Calculated properties

Task: estimate the r2SCAN shifted to the HSE06 gap result for rubidium tetrafluoroaluminate [Pmmn, No. 59].
Answer: direct optical absorption onset E_onset at 1 μm⁻¹ 9.96 eV, calculated optical absorption onset relative to Eg 0.38 eV, direct optical absorption onset E_onset at 10 μm⁻¹ 10.79 eV, α at 589 nm (direct transitions only) 0.00 per μm and ideal solar cell efficiency η (thickness L = 0.5 μm, direct absorption) 0.0 %

Q: What does DFT-r2SCAN give for Hf2SnSb3 [P-4m2, No. 115]?
A: The compression modulus is 94 GPa.

Task: estimate the DFT-r2SCAN result for Pr21Fe8C12Bi7 [Fm-3m, No. 225].
Answer: nearest-neighbour bond length d(Fe–C) 1.92 Å, nearest-neighbour bond length d(Pr–C) 2.55 Å and nearest-neighbour bond length d(Pr–Bi) 3.41 Å

Q: What does DFT-HSE06 give for W on Mo's site next to interstitial H in 2H-MoS2 [P63/mmc]?
A: The association energy (Fermi energy at the valence band edge, isolated defects minus complex) is -0.05 eV, the association energy (Fermi energy at mid-gap, isolated defects minus complex) is -0.05 eV, the association energy (Fermi energy at the conduction band edge, isolated defects minus complex) is -0.04 eV and the association energy (neutral pair from neutral constituents, isolated defects minus complex) is -0.03 eV.

Q: What does r2SCAN+rVV10 give for FrAg2AuS2 [C2/m, No. 12]?
A: The principal component of the electric field gradient at the francium site is 16.2 ×10²¹ V/m², the asymmetry parameter η of the Fr EFG tensor is 0.41, the principal component of the electric field gradient at the silver site is -21.0 ×10²¹ V/m², the asymmetry parameter η of the Ag EFG tensor is 0.11, the principal component of the electric field gradient at the sulfur site is 4.12 ×10²¹ V/m² and the asymmetry parameter η of the S EFG tensor is 0.88.

Q: What does DFT-r2SCAN give for CdCr2SeS3 [Imm2, No. 44]?
A: The net magnetic moment μ is 0.9 Bohr magnetons per atom.

Task: estimate the DFT-PBEsol result for TiPtNiCd [I-4m2] (on the lattice of TiPtNiZn).
Answer: D(E) averaged from about 0.2 eV below to about 0.2 eV above EF 0.751 states/eV per atom, Fermi velocity averaged over the Fermi surface 1.500 10⁵ m/s and largest local magnetic moment (spin contribution) 0.000 μB

Q: What does DFT-r2SCAN give for YFeGe2 [P21/m] (remark: metallic, and in good metals electrons carry most of the heat)?
A: The B/G is 2.33, the longitudinal elastic wave velocity (vl) is 4.72 km/s, the transverse acoustic velocity is 2.47 km/s, the average acoustic velocity is 2.76 km/s, the characteristic Debye temperature Θ is 312 K and the κ_min is 0.77 W m-1 K-1.

Task: estimate the DFT-r2SCAN result for ordered Zr2.5Ti0.5Ru2 [P4/mmm, No. 123].
Answer: Zr-4d N(EF) per eV per Zr atom 0.37, Ti-3d N(EF) per eV per Ti atom 0.75 and Ru-4d N(EF) per eV per Ru atom 0.22

Task: estimate the r2SCAN+rVV10 with HSE06 band edges result for cubic YB6(111)/hexagonal ZnO(11-20) (remark: this method failed a lab check: a barrier's change between two metals on one substrate).
Answer: n-type barrier height -0.0568 eV and p-type barrier height 2.58 eV

Task: estimate the DFT-r2SCAN result for sodium beryllate [P2_1/c, No. 14].
Answer: electron effective mass along a direction 25° from [101] 0.48 m_e, effective mass of electrons along the crystallographic b axis 0.49 m_e and electron effective mass along a direction 5° from [10−1] 0.57 m_e

Task: estimate the DFT-r2SCAN result for Sc3Mo2Ge4 [Pnma, No. 62].
Answer: mean net atomic charge of Sc from Bader analysis 1.47 e, mean net atomic charge of Mo from Bader analysis 0.18 e and mean net atomic charge of Ge from Bader analysis -1.20 e

Q: What does r2SCAN+rVV10 give for cubic ScS(100)/α2-Ti3Al(10-10)?
A: The work of separation (WoS) is 1.99 J/m2, the closest atomic contact across the interface is 2.40 Å and the contact potential is -0.748 eV.

Q: What does r2SCAN+rVV10 give for AgTa2Te4 [Pm, No. 6]?
A: The Fermi-level density of states is 0.39 per eV per atom.

Q: What does DFT-r2SCAN give for Ti4GaC2S [P-6m2, No. 187]?
A: The length of lattice vector a is 3.136 Å and the c-axis lattice parameter is 12.27 Å.

Q: What does PET-OMat-S (machine-learned potential) give for CZGS [Ama2, No. 40] ((100) plane strained biaxially by +1.5%)?
A: The elastic strain energy is 1.992 meV/atom and the average in-plane stress (σxx + σyy)/2 (tensile > 0) is 1.115 GPa.

Task: estimate the r2SCAN+rVV10 result for (C6H4O2)(C6I2F4) [P-1, No. 2].
Answer: rigidity modulus 5.1 GPa, modulus of elasticity in tension 13.5 GPa, Poisson's ratio (μ) 0.32, theoretical density 2.64 g/cm³, bulk modulus (K) 11.2 GPa and universal elastic anisotropy index 5.4

Task: estimate the DFT-r2SCAN result for BaRh2GaAs [I4mm, No. 107].
Answer: volume per atom 21 A^3/atom

Q: What does DFT-r2SCAN give for SrRh2Sn2 [P4/nmm]?
A: The Drude plasma frequency is 3.64 eV, the rms Fermi velocity ⟨v_F²⟩^(1/2) is 4.85 ×10⁵ m/s, the product of resistivity and mean free path is 19.0 ×10⁻¹⁶ Ω m², the lowest free-carrier plasma energy is 2.35 eV, the maximum Drude plasma frequency is 4.14 eV and the electrical resistivity times electron mean free path (ρ·λ) for transport along the best axis is 14.6 ×10⁻¹⁶ Ω m².

Task: estimate the DFT-r2SCAN result for Tm5NiPb3 [P6_3/mcm, No. 193].
Answer: avg. Im ε_inter for λ from 800 to 2500 nm 30

Q: What does LAK give for AuAt [F-43m, No. 216]?
A: The volume per atom is 39 A^3/atom.

Task: estimate the rMS-RPBEl result for Pb6Se5Te [P-3m1] (remark: doubtful).
Answer: hole effective mass mh* harmonically averaged over directions 0.127 m_e

Q: What does DFT-r2SCAN give for Ni3Ir [Pm-3m, No. 221]?
A: The enthalpy of formation is 0.0 eV/atom.

Task: estimate the r2SCAN + SOC result for electrons in Rb2CaH4 [I4/mmm, No. 139].
Answer: maximum PF/τ at 300 K 17 ×10¹⁰ W/(m K² s), maximum PF/τ at 600 K 35 ×10¹⁰ W/(m K² s) and maximum PF/τ at 900 K 57 ×10¹⁰ W/(m K² s)